Computed values

Compound & Space group & System & Method & Remark & Result & experiment \\
\hline
Cu3AuS2 & R32 & +3% uniaxial strain along [0001] & DFT-PBEsol & - & hole mass (harmonic mean over directions) 1.436 m_e; energy relative to the unstrained cell 2.928 meV/atom; uniaxial stress, positive in tension 1.651 GPa & - \\
CdAl$_{4}$As$_{4}$Se & Cm & - & DFT-r2SCAN & - & hole mass (harmonic mean over directions) 0.315 m_e; median energy of the optical transitions 4.929 eV & - \\
ordered Rb$_{0.5}$K$_{0.5}$ZnF$_{3}$ & Fm$\bar{3}$m & - & WC & doubtful & hole mass (harmonic mean over directions) 1.102 m_e & - \\
Mg$_{2}$PbSiPAs$_{3}$ & P1 & - & DFT-PBEsol & - & hole mass (harmonic mean over directions) 0.247 m_e; shear modulus (Hill average) 22.88 GPa; Young's modulus (Hill average) 60.29 GPa; Poisson's ratio (Hill average) 0.317; longitudinal speed of sound in a polycrystal 4.400 km/s & - \\
Cd$_{4}$OS$_{3}$ & Pmn2$_{1}$ & +3% uniaxial strain along [100] & DFT-PBEsol & - & hole mass (harmonic mean over directions) 0.284 m_e; energy relative to the unstrained cell 2.900 meV/atom; uniaxial stress, positive in tension 1.411 GPa & - \\
chalcopyrite CdSiAs$_{2}$ & - & -2.25% biaxial strain in the (100) plane, other dimensions held & DFT-r2SCAN & - & hole mass (harmonic mean over directions) 0.183 m_e; energy relative to the unstrained cell 12.72 meV/atom; mean in-plane stress, positive in tension -3.804 GPa & - \\
La$_{2}$AgAuO$_{4}$ & P$\bar{1}$ & +2% uniaxial strain along [010], other dimensions held & r2SCAN-L & doubtful & hole mass (harmonic mean over directions) 0.916 m_e & - \\
Sc$_{4}$Pt$_{4}$BiSb$_{3}$ & P$\bar{4}$3m & - & DFT-r2SCAN & - & hole mass (harmonic mean over directions) 0.166 m_e; shear modulus (Hill average) 57.16 GPa; Young's modulus (Hill average) 148.1 GPa; highest zone-centre vibration of the computed cell 255.2 cm⁻¹; energy of mixing from ScPtSb and ScPtBi in the F-43m structure 1.512 meV/atom; Poisson's ratio (Hill average) 0.295 & - \\
SrLa$_{2}$HfO$_{6}$ & R$\bar{3}$ & - & DFT-r2SCAN & - & hole mass (harmonic mean over directions) 1.702 m_e & - \\
Ge2H6O2Se & Cmcm & - & HSE06+D3 & doubtful & hole mass (harmonic mean over directions) 1.423 m_e & - \\
CsBaH3 & Pm-3m & - & DFT-PBEsol & - & hole mass (harmonic mean over directions) 0.668 m_e; shear modulus (Hill average) 9.88 GPa; Young's modulus (Hill average) 24.85 GPa; elastic constant C11 40.70 GPa; elastic constant C12 5.27 GPa & - \\
UCdO$_{4}$ & R$\bar{3}$m & +4.5% biaxial strain in the (0001) plane & DFT-r2SCAN & - & hole mass (harmonic mean over directions) 2.257 m_e; energy relative to the unstrained cell 27.52 meV/atom; mean in-plane stress, positive in tension 7.136 GPa & - \\
BaSr3S4 & P4/mmm & - & DFT-PBEsol & - & hole mass (harmonic mean over directions) 0.512 m_e; shear modulus (Hill average) 31.49 GPa; Young's modulus (Hill average) 78.34 GPa; elastic constant C11 90.33 GPa; elastic constant C12 44.42 GPa & - \\
Al2SeSTe & Cc & - & MS0 & doubtful & hole mass (harmonic mean over directions) 1.795 m_e & - \\
SrAl$_{2}$TiO$_{6}$ & R32 & - & DFT (LDA) & - & hole mass (harmonic mean over directions) 1.312 m_e & - \\
ordered Rb$_{0.25}$Li$_{0.75}$TaO$_{3}$ & Im$\bar{3}$ & - & DFT-PBEsol & doubtful & hole mass (harmonic mean over directions) 2.579 m_e & - \\
Cs$_{2}$K$_{2}$CdP$_{2}$ & R$\bar{3}$m & - & DFT-r2SCAN & - & hole mass (harmonic mean over directions) 1.489 m_e & - \\
Cd$_{3}$Mg$_{3}$S$_{2}$Se$_{4}$ & P3m1 & -2% uniaxial strain along [11-20] & DFT-PBEsol & - & hole mass (harmonic mean over directions) 0.434 m_e; energy relative to the unstrained cell 1.560 meV/atom; uniaxial stress, positive in tension -0.909 GPa & - \\
PbSnS$_{2}$ & Amm2 & +1% biaxial strain in the (001) plane & rVV10 & - & hole mass (harmonic mean over directions) 0.238 m_e; energy relative to the unstrained cell 1.903 meV/atom; mean in-plane stress, positive in tension 1.146 GPa & - \\
RbNa$_{2}$CuS$_{2}$ & I4/mmm & - & DFT-r2SCAN & doubtful & hole mass (harmonic mean over directions) 1.649 m_e & - \\
ZnTe & P6$_{4}$22 & -1% biaxial strain in the (10-10) plane & SG4 & - & hole mass (harmonic mean over directions) 0.114 m_e; energy relative to the unstrained cell 1.775 meV/atom; mean in-plane stress, positive in tension -1.060 GPa & unstrained ZnTe (phase not stated): hole mass 0.6 m_e (weighted average) \\
ordered CdS$_{0.75}$Te$_{0.25}$ & P$\bar{4}$m2 & - & DFT-r2SCAN & doubtful & hole mass (harmonic mean over directions) 0.585 m_e & - \\
Al6Se5S & P3m1 & - & r2SCAN+D3(BJ) & - & hole mass (harmonic mean over directions) 0.530 m_e & - \\
Ag$_{3}$AsO$_{3}$ & R3c & - & DFT-r2SCAN & - & hole mass (harmonic mean over directions) 1.091 m_e & - \\
cubic perovskite BaZrO$_{3}$ & - & -3% biaxial strain in the (110) plane & DFT-PBEsol & - & hole mass (harmonic mean over directions) 1.226 m_e; energy relative to the unstrained cell 28.41 meV/atom; mean in-plane stress, positive in tension -10.91 GPa & - \\
K2GeCl6 & I4/m & - & DFT-PBEsol & doubtful & hole mass (harmonic mean over directions) 1.907 m_e & - \\
CuAsO$_{4}$ & I$\bar{4}$ & - & LAK & - & hole mass (harmonic mean over directions) 2.461 m_e & - \\
ZnAlAsS & R3m & - & DFT-PBEsol & - & hole mass (harmonic mean over directions) 0.265 m_e; shear modulus (Hill average) 36.88 GPa; Young's modulus (Hill average) 94.65 GPa; elastic constant C11 129.0 GPa; elastic constant C12 47.28 GPa & - \\
Ba$_{2}$Mg$_{2}$As$_{2}$O & I4/mmm & - & DFT-r2SCAN & - & hole mass (harmonic mean over directions) 0.519 m_e & - \\
Lu$_{6}$TeO$_{12}$ & R$\bar{3}$ & on the lattice of Sc6TeO12 & DFT-r2SCAN & - & hole mass (harmonic mean over directions) 2.223 m_e & - \\
AlGaSe$_{3}$ & Pmm2 & 1 + 1 superlattice & DFT-PBEsol & - & hole mass (harmonic mean over directions) 0.691 m_e; shear modulus (Hill average) 19.99 GPa; Young's modulus (Hill average) 49.53 GPa; Poisson's ratio (Hill average) 0.239; longitudinal speed of sound in a polycrystal 3.591 km/s; transverse speed of sound in a polycrystal 2.103 km/s & - \\
C$_{6}$H$_{6}$O$_{4}$ & P2$_{1}$ & at 2 GPa & optB88-vdW & doubtful & hole mass (harmonic mean over directions) 2.844 m_e & - \\